Computed values

[r2SCAN] BaSn3Ge (space group Cm): DOS at EF with SOC = 0.36 per eV per atom